Computed values

We ran r²SCAN+rVV10 on KMg₄As₃ [P4/mmm, #123] and found that its mass density is 2.99 g cm⁻³ and its energy of cohesion is 2.95 eV/atom. We ran DFT-r2SCAN on rhombohedral double perovskite Ba₂BiTaO₆ and found that its net magnetic moment μ is 0.00 μ_B/atom. We ran DFT-r2SCAN on Cr₅B₃ [I4/mcm, #140] and found that its α_sol (flat surface) is 37 %, its −ε′/ε″ (633 nm) is 0.00, its reflectance (633 nm) is 52 %, its light transmittance τ_v of a layer of thickness 10 nm under daylight illumination is 22 %, its reflectance contrast between polarisations at 633 nm is 1 points and its principal plasma energy ratio ħω_p,mid/ħω_p,max is 0.90. When Mo₂TeS₃ [P3m1, #156] is calculated with r²SCAN+D4, the mass density is 5.81 g cm⁻³ and the ΔE vs. competing phases is 56 meV per atom. When MoF₃ [R3̄c, #167] is calculated with DFT-HSE06, the calculated bandgap is 4.07 eV. We ran PBE+U on GdRh2Pt2 [Fddd] and found that its ΔE_f is -0.27 eV/atom. We ran DFT-r2SCAN on CsAgF₄ [C2/m, #12] and found that its volume per atom is 22.3 Å^3/atom. When TiNb₂Al [P4/mmm, #123] is calculated with DFT-PBEsol (remark: without LO-TO splitting), the highest optical phonon frequency at Γ is 307 1/cm. When NaBi(CO₃)₂ [Pmc2₁, #26] is calculated with DFT-HSE06, the calculated smallest direct gap is 5.53 eV, the calculated band gap with SOC is 4.58 eV, the mass density is 4.81 g cm⁻³ and the ΔE vs. competing phases is 1 meV per atom. When cubic perovskite BaTiO₃ (biaxially strained by -4.5% in the (001) plane) is calculated with r²SCAN0, the calculated minimum direct energy gap is 4.305 eV. In experiments on unstrained BaTiO3 (Pm-3m), the band gap is 3.41 eV (thermal gap from high-temperature equilibrium conductivity (above 600 C), conductivity minimum vs PO2). When NiAlF₆ [P2₁/c, #14] is calculated with r²SCAN+U, the mass density is 3.89 g cm⁻³ and the ΔE vs. competing phases is 20 meV per atom. When LiFeP [P4/nmm] is calculated with DFT-r2SCAN, the ΔE_f is -0.60 eV/atom.